* Ca2NbVO6 (P21/c, no. 14): r²SCAN+U energy above hull 0.0 meV/atom, density 4.57 g/cm³
* PdSc3O6 (R-3, no. 148): r2SCAN energy above hull 71 meV/atom, cohesive energy 6.29 eV/atom, density 4.69 g/cm³
* Li2CeNpSe4 (P2/m): r2SCAN energy above hull 3 meV/atom, cohesive energy 4.54 eV/atom, density 5.84 g/cm³, formation energy with spin-orbit coupling -1.814 eV/atom
* C10H17N3O5 (P-1, no. 2): r²SCAN+rVV10 energy above hull 125 meV/atom, cohesive energy 4.60 eV/atom, density 1.47 g/cm³
* Zr2Ir2SbAs (Pm, no. 6): r2SCAN energy above hull 16 meV/atom, cohesive energy 6.24 eV/atom, density 10.48 g/cm³, formation energy with spin-orbit coupling -1.056 eV/atom
* CuScW2O8 (P-1, no. 2): r2SCAN energy above hull 28 meV/atom, cohesive energy 6.28 eV/atom, density 7.02 g/cm³, formation energy with spin-orbit coupling -2.392 eV/atom
* C13H18BrClO3 (P21, no. 4): r²SCAN+rVV10 energy above hull 161 meV/atom, cohesive energy 4.54 eV/atom, density 1.68 g/cm³
* Ba2Zn3As2O2 (I4/mmm, no. 139): r2SCAN energy above hull 6 meV/atom, cohesive energy 3.68 eV/atom, density 6.27 g/cm³
* Ba2PdH2S10O34 (P-1, no. 2): r2SCAN energy above hull 0.0 meV/atom, cohesive energy 4.32 eV/atom, density 3.05 g/cm³
* LiGeF3 (R-3, no. 148): r²SCAN+rVV10 energy above hull 66 meV/atom, cohesive energy 4.31 eV/atom, density 3.34 g/cm³
* K2As (R-3m): r²SCAN+rVV10 energy above hull 21 meV/atom, cohesive energy 2.13 eV/atom, density 2.58 g/cm³
* Mg2ZrSnO6 (R3): r2SCAN energy above hull 35 meV/atom, cohesive energy 5.79 eV/atom, density 5.20 g/cm³, formation energy with spin-orbit coupling -2.843 eV/atom
* FrRbSe2 (P-62m, no. 189): r²SCAN+rVV10 energy above hull 26 meV/atom, density 4.55 g/cm³, formation energy with spin-orbit coupling -1.084 eV/atom
* K3LaAc2S6 (C2/m, no. 12): r²SCAN+rVV10 energy above hull 3 meV/atom, cohesive energy 4.95 eV/atom, density 4.16 g/cm³, formation energy with spin-orbit coupling -2.193 eV/atom
* FeVO4 (Cmcm, no. 63): r²SCAN+U energy above hull 4 meV/atom, density 3.96 g/cm³ [observed: FeVO4 (P-1): density = 3.68 g/cm³]
* Sn(PO4)(OH) (P-1, no. 2): r2SCAN energy above hull 9 meV/atom, cohesive energy 4.87 eV/atom, density 4.14 g/cm³, formation energy with spin-orbit coupling -1.969 eV/atom
* Tl2Re3S6 (C2/c): r2SCAN energy above hull 0.0 meV/atom, cohesive energy 4.68 eV/atom, density 7.92 g/cm³, formation energy with spin-orbit coupling -0.580 eV/atom
* Rb4LaCe3Se8 (R-3m, no. 166): r²SCAN+rVV10 energy above hull 0.0 meV/atom, cohesive energy 4.67 eV/atom, density 4.81 g/cm³
* galaxite (MnAl2O4): r²SCAN+U energy above hull 0.0 meV/atom, density 4.15 g/cm³ [observed: density = 4.078 g/cm³ (galaxite, X-ray density)]
* Pb7TeO13 (R3m, no. 160): r2SCAN energy above hull 0.0 meV/atom, cohesive energy 3.97 eV/atom, density 9.17 g/cm³, formation energy with spin-orbit coupling -1.066 eV/atom
* Fe4OF7 (Cmc21, no. 36): r²SCAN+U energy above hull 29 meV/atom, density 4.29 g/cm³
* double perovskite Ba2YRuO6: r2SCAN energy above hull 0.0 meV/atom, cohesive energy 5.91 eV/atom, density 6.39 g/cm³
* InNpBr4 (C2/c): r²SCAN+U energy above hull 47 meV/atom, density 4.90 g/cm³
* Ca2RhRuO6 (P21/c, no. 14): r2SCAN energy above hull 0.0 meV/atom, cohesive energy 5.32 eV/atom, density 5.58 g/cm³